Simulation summary

Compound	Symmetry	Method	Remark	Net magnetic moment [μB per formula unit]
Sr₄Zn₃Ge	C2/m	r2SCAN meta-GGA	-	0.00
KPdSn₂	Cmcm	r2SCAN meta-GGA	-	0.00
Lu₂Mn₃NiGe₄	C222	HSE06 hybrid DFT	another spin order may be lower	12.58
Pd₈Sn₁₆H	Immm	r2SCAN meta-GGA	-	0.00
CsFeF5	Immm	r2SCAN+U	-	0.00
Na₃Co₂MnO₆	C2/m	r2SCAN+U	-	0.00
FeRuAl2	P4/mmm	DFT (PBEsol)	other calculations of this phase find no net moment	1.31
Ag₃Cr₂NiO₆	C2/m	PBE+U	another spin order may be lower	7.00
Sc₃As₂Te	I4/mmm	r2SCAN meta-GGA	-	0.00
BiAsSe	Pnma	r2SCAN+rVV10	-	0.00
MgZn₂Te₃	Cc	HSE06 hybrid DFT	-	0.00
LiScNi2O4	P4/nmm	r2SCAN meta-GGA	-	0.00
Y₄NiSb₄	Immm	r2SCAN meta-GGA	-	0.00
Ti₆MnRu₅	Immm	r2SCAN meta-GGA	-	0.00
C₁₀H₁₆MnO₉S	P2₁	r2SCAN+rVV10	-	0.00
NaZr₃Te₆	P3̄m1	r2SCAN+rVV10	-	0.00